{"compound": "Cu2ZnGeS4", "space_group": "Ama2", "method": "HSE", "longest Ge–X distance (X = first-shell neighbor) [Å]": 2.285}